DFT results

tetragonal Eu1 F1 Mn1 Sb1 (P4/nmm, #129), at a temperature of 300 K / r2SCAN / frequency below which heat is carried (50%): 50 cm-1 / frequency below which heat is carried (90%): 113 cm-1
triclinic K1 Mn1 O8 Se2 (P-1, #2) / r2SCAN / magnetic moment: 0.00 μB/atom
hexagonal Rb1 Se1 (P-6m2, #187) / PBEsol / lowest optical phonon at the zone centre (negative if imaginary): 49.55 cm⁻¹
orthorhombic Ga5 P3 Se3 (Pmm2, #25), Se self-interstitial, at the chemical potential limit most favorable to the defect / r2SCAN with HSE06 band edges (remark: further charges may be stable) / formation energy with Fermi level at valence band top (charge 0): 2.08 eV / formation energy with Fermi level at valence band top (charge -1): 4.18 eV / formation energy with Fermi level at valence band top (charge -2): 6.24 eV